With r²SCAN, we obtain for La2Pt4GeSb3 in P-4m2, No. 115 a per-atom electron population of the occupied Ge(4s) states of 1.6, an occupied Ge 4s band centre relative to EF of -8.56 eV, a per-atom electron population of the occupied Ge(4p) states of 2.7, an occupied Ge 4p band centre relative to EF of -3.64 eV, a per-atom electron population of the occupied Sb(5s) states of 1.5 and an occupied Sb 5s band centre relative to EF of -10.37 eV.